First-principles data

Task: estimate the r2SCAN+rVV10 result for melt-quenched amorphous Al0.5Si0.5OxNy (N/(N+O) = 0.35) (remark: a learned potential made the glass).
Answer: density 2.91 g/cm³

Task: estimate the r2SCAN+rVV10 result for melt-quenched amorphous As11Sb42Se47 (remark: a learned potential made the glass).
Answer: density 5.31 g/cm³

Task: estimate the r2SCAN+U result for Ti2V2O7 [C2/m].
Answer: density 3.86 g/cm³ and energy above competing phases 89 meV/atom

Task: estimate the r2SCAN result for Ca3HfO5 [Pbca].
Answer: density 5.19 g/cm³, energy above competing phases 38 meV/atom and cohesive energy 6.40 eV/atom

As measured, V2CP (P63/mmc) has a density of 5.38 g/cm³.
Task: estimate the r2SCAN result for V2CP MAX phase.
Answer: density 5.46 g/cm³, energy above competing phases -21 meV/atom, cohesive energy 5.87 eV/atom and states at Fermi level 0.41 per eV per atom

Task: estimate the r2SCAN+U result for MnCr3O6 [P2_1].
Answer: density 5.18 g/cm³ and energy above competing phases 34 meV/atom

Q: What does r2SCAN+rVV10 give for melt-quenched amorphous Ge20P10Se52Te18 (remark: a learned potential made the glass)?
A: The density is 4.36 g/cm³.

Q: What does r2SCAN+rVV10 give for melt-quenched amorphous Zr0.42Al0.3Hf0.28OxNy (N/(N+O) = 0.1) (remark: a learned potential made the glass)?
A: The density is 6.276 g/cm³, the Young's modulus is 154.996 GPa, the mean coordination of the cations is 5.847, the mean bond length is 2.060 Å and the formation energy is -3.341 eV/atom.

Task: estimate the r2SCAN+rVV10 result for In3GeO6 [Ia-3].
Answer: density 6.86 g/cm³, energy above competing phases 148 meV/atom, cohesive energy 4.63 eV/atom and states at Fermi level 0.09 per eV per atom

Task: estimate the r2SCAN result for Sr3VN3 [Cmcm].
Answer: density 4.500 g/cm³, mean distance to the nearest neighbour 2.155 Å, lattice constant a 8.901 Å, lattice constant b 10.88 Å, lattice constant c 5.421 Å and mean distance from the V site to its 3 nearest neighbours 1.817 Å

Task: estimate the r2SCAN result for TbTi2Ga4 [I4/mmm].
Answer: density 7.15 g/cm³, energy above competing phases 26 meV/atom and states at Fermi level 0.51 per eV per atom

Task: estimate the r2SCAN result for Zn5InGaO8 [P2/m].
Answer: density 6.01 g/cm³, energy above competing phases 7 meV/atom and cohesive energy 4.11 eV/atom

Task: estimate the r2SCAN result for BeScAlTiO6 [P2_1/c].
Answer: density 3.86 g/cm³, energy above competing phases 17 meV/atom and cohesive energy 6.69 eV/atom

Task: estimate the r2SCAN result for monoclinic HfMo2O8 [C2/c].
Answer: density 5.83 g/cm³, energy above competing phases -6 meV/atom and cohesive energy 6.22 eV/atom

Q: What does r2SCAN+rVV10 give for melt-quenched amorphous Ge0.1Te0.1Se0.8 (remark: a learned potential made the glass)?
A: The density is 4.34 g/cm³.

Q: What does r2SCAN+rVV10 give for AgPSe [Pnma]?
A: The density is 5.39 g/cm³, the energy above competing phases is 62 meV/atom, the cohesive energy is 3.20 eV/atom and the states at Fermi level is 0.14 per eV per atom.